Computed values

C₄H₁₀N₁₂O₈ (C2/c) by r2SCAN+D4 => cell volume V (Z = 4) 1340 Å³
Be2SnSiP4 (I-4) by vdW-DF3-opt1 => cell volume V (16 atoms) 290.4 Å³
BaSr2Ca3As6 (R32) by DFT (r2SCAN) => cell volume V (hexagonal axes) 1070 Å³, number of atoms in the cell 36
LaScTaNbO8 (C2) by DFT (LDA) => cell volume V 284.3 Å³, number of atoms in the cell 24
Mn₂AuGe (P4/mmm) by AM05 => cell volume V 55.16 Å³, number of formula units Z 1, volume per atom 13.79 Å³
YRu2Cd3 (P6/mmm) by hybrid DFT (HSE06) => cell volume V (Z = 1) 119.4 Å³
La₂Ni₂GaAs (Imm2) by DFT (PBEsol) => cell volume V 244.3 Å³, number of formula units Z 2
Ga₂AlAs₃ (P3̄m1) by PET-MAD-S 1.6 (machine-learned potential) => cell volume V 112.4 Å³, number of formula units Z 1
MgZnSSe (Pm) by DFT (r2SCAN) => cell volume V (8 atoms) 181.3 Å³
Sb₂O₅ (antimony pentoxide) (Pnn2) by hybrid DFT (HSE06) => cell volume V 337.4 Å³, number of formula units Z 4
Sn₃Si₂ (R3̄m) by PET-MAD-S 1.6 (machine-learned potential) => cell volume V (hexagonal axes) 864.2 Å³, number of formula units Z 6
KAg3HgS3 (P-6c2) by r2SCAN+rVV10 => cell volume V (Z = 2) 379.4 Å³
Pd₂Cu (P6₃/mmc) by r2SCAN-L => cell volume V 85.59 Å³, number of formula units Z 2, volume per atom 14.26 Å³
GeSb₂Te₄ (GST124) (I4̄m2) by MACE-MPA-0 (machine-learned potential) => cell volume V (Z = 2) 449.2 Å³
TiMoCSi (R3m) by DFT (PBEsol) => cell volume V (hexagonal axes) 152.9 Å³, number of atoms in the cell 12
SnSi₂O₅ (P1̄) by r2SCAN+rVV10 => cell volume V (16 atoms) 223.0 Å³